Computed values

HSE06+D3 predicts that CrSnAs₂ [I2₁2₁2₁] (remark: the magnetic order is undecided) has a net magnetization of 1.00 μB/atom. r²SCAN+rVV10 predicts that Au₂CSe [Pc] has a net magnetization of 0.00 μB/atom. r²SCAN gives Y₂Ni₃MnGe₄ [P4̄m2] (ε_biax = -1.6% in the (001) plane) a net magnetization of 0.36 μB/atom. HSE06+D3 predicts that PoS2 [P-3m1] has a net magnetization of 0.00 μB/atom. PBEsol+U predicts that EuSi₂ (europium disilicide) [I4₁/amd] has a net magnetization of 2.33 μB/atom. r²SCAN predicts that MnAlSn [P4/nmm] (parallel magnetic moments) has a net magnetization of 1.01 μB/atom. LDA+U gives ZrVBr6 [P-31m] (at 3 GPa) a net magnetization of 0.00 μB/atom. r²SCAN+U gives Na₂NiOsO₆ [P2₁/c] a net magnetization of 0.00 μB/atom. r²SCAN predicts that Ti₂Cr₃Fe [R3̄m] has a net magnetization of 0.33 μB/atom. r²SCAN gives Cs2AgTaS4 [Fddd] a net magnetization of 0.00 μB/atom. r²SCAN predicts that SrLaCuRuO₆ [Pc] has a net magnetization of 0.00 μB/atom. r²SCAN gives Ta₄Fe₂N [Fd3̄m] a net magnetization of 0.65 μB/atom. r²SCAN gives La2MnO2Se2 [P-4m2] a net magnetization of 0.00 μB/atom. r²SCAN predicts that MnPt₁₂Sb₃ [P4/mmm] has a net magnetization of 0.00 μB/atom. r²SCAN+rVV10 predicts that PbPr₂I₂ [R3̄m] (remark: 4f moments left out) has a net magnetization of 0.00 μB/atom. BEEF-vdW gives Eu₂ZnGe₂OS₆ [P4̄2₁m] (remark: in its own antiferromagnetic order) a net magnetization of 0.00 μB/atom. r²SCAN gives Ca₄OS₃ [Pmn2₁] a net magnetization of 0.00 μB/atom. r²SCAN+rVV10 gives LaOs4Sb12 [Im-3] a net magnetization of 0.00 μB/atom. GGA-PBEsol predicts that Tm2In [P63/mmc] has a net magnetization of 0.93 μB/atom. GGA-PBEsol predicts that PtCo2PdNi4 [Pmmm] has a net magnetization of 0.89 μB/atom. DFT-LDA gives K3MnCl5 [I4/mcm] (spins alternating (101) planes) a net magnetization of 0.00 μB/atom. r²SCAN gives RuIr₃O₈ [Immm] a net magnetization of 0.04 μB/atom. r²SCAN predicts that Li₄ThU₃Se₈ [R3̄m] has a net magnetization of 0.00 μB/atom. r²SCAN predicts that Ca₂Y₅Fe₂ [Cmce] has a net magnetization of 0.00 μB/atom.